Calculated properties

When Ba2BiSb2 (No. 71) is calculated with PBEsol+SOC, the Tc (μ* = 0.10) is 4.1 K and the Tc (μ* = 0.16) is 2.5 K.
We ran r²SCAN on Li2MnGeSe4 (No. 7) and found that its V/N is 24.2 Å^3/atom.
We ran r²SCAN on Mg2Sc3AlO8 (R-3m) and found that its lowest zone-centre optic mode frequency (negative when imaginary) is 138.6 1/cm, its one-third of the trace of the high-frequency dielectric tensor is 3.549, its static refractive index n(0) averaged over directions is 1.884 and its optical birefringence (extraordinary minus ordinary) is -0.054.
We ran r²SCAN on Rh on GaAs(001) and found that its interfacial energy is 0.18 J/m².
We ran r²SCAN on SrZn2Ga2 (No. 139) and found that its position of the reflectivity dip is 630 nm and its R at the reflectance dip is 40 %.
When Zr3N2 (Immm) is calculated with r²SCAN, the modulus of rigidity (G) is 113 GPa, the E is 283 GPa, the ν is 0.25, the mass per unit volume is 6.84 g/cm3, the hydrostatic bulk modulus is 192 GPa and the elastic anisotropy index Aᵁ is 0.11.
When La3ZnCrS7 (P63) is calculated with HSE06, the calculated smallest direct gap is 2.03 eV.
When Pt2Ge (No. 62) is calculated with r²SCAN, the PDOS(EF) of platinum 5d orbitals per eV per atom of Pt is 0.16, the PDOS(EF) of germanium 4s orbitals per eV per atom of Ge is 0.055 and the PDOS(EF) of germanium 4p orbitals per eV per atom of Ge is 0.19.
We ran r²SCAN+U on orthorhombic Li3CrF6 and found that its modulus of rigidity (G) is 34.2 GPa, its E is 86.9 GPa, its ν is 0.27, its mass per unit volume is 3.14 g/cm3, its hydrostatic bulk modulus is 61.9 GPa and its elastic anisotropy index Aᵁ is 0.20.
When LuV31C31H (No. 12) is calculated with r²SCAN, the ΔEf is -0.53 eV per atom.
We ran HSE12 on Cu2CrSe4 (No. 111) and found that its calculated VBM–CBM gap is 1.11 eV.
We ran r²SCAN on SrPdZnSn2 (No. 129) and found that its V/N is 23.7 Å^3/atom.
When NiVO4 (P2/c) is calculated with r²SCAN, the V/N is 9.3 Å^3/atom.
We ran r²SCAN on BaSrLaBiO6 (No. 8) and found that its ΔEf is -2.63 eV per atom.
We ran SevenNet-0 (machine-learned potential) on Ba2CuAuO4 (No. 123) (-3% biaxial strain in the (100) plane) and found that its lowest zone-centre optic mode frequency (negative when imaginary) is 55.74 1/cm.
We ran PBEsol on tetragonal SrZrO3 and found that its total (electronic + ionic) dielectric constant is 52.7. In the lab, SrZrO3 (Pnma) shows a static permittivity of 38 (ceramic, 293 K).